Compound	Symmetry	Theory	Result
SSeTa	P21/m	PBE+D3(BJ)	unit cell volume (6 atoms) 122.4 Å³
N3PSi	Pna21	r²SCAN	volume of the unit cell 224.4 Å³; number of formula units Z 4
AsIn4P3	Amm2	r²SCAN	volume of the conventional unit cell 422.5 Å³; number of formula units Z 2; volume per atom 26.41 Å³
CHfN2Ti2	I4/mmm	MACE-MPA-0 (machine-learned potential)	unit cell volume 126.9 Å³; number of atoms in the cell 12